Calculated properties

[r2SCAN+D3(BJ)-ATM] Y2CuAl3 (P3m1), (11-20) surface plane, 8.9 Å film: γ_surf = 1.60 J/m2
[DFT (r2SCAN)] Ti4Sn2BN (P-3m1): density of states at the Fermi level = 0.44 per eV per atom
[r2SCAN+D3(BJ)] NbSe2IBr (P-1), sheet, 2 layers: cleavage energy Ecl = 0.28 J/m2
[DFT (r2SCAN)] ternary skutterudite Rh2Ge3Se3, (01-12) surface plane, terminated by 2 Ge, with 2 Se beneath, from the bulk band edges: surface EA = 4.08 eV
[r2SCAN+rVV10] Au2SiTe4 (I-42m): bulk elastic modulus = 39 GPa
[r2SCAN+rVV10] Pca21 CoAsS(010)/F-43m ZnSe(100): work per unit area to separate the interface into two free surfaces = 0.86 J/m2, shortest film–substrate distance = 2.39 angstrom, interface dipole potential step ΔV = 0.51 eV
[DFT (PBEsol)] CsLiS (P4/nmm) (remark: doubtful): hole effective mass (harmonic mean over directions) = 1.186 mₑ
[r2SCAN+rVV10] an amorphous solid of 34.0% Si, 66.0% Te by atoms (remark: a learned potential made the glass): specific mass = 4.39 g/cm3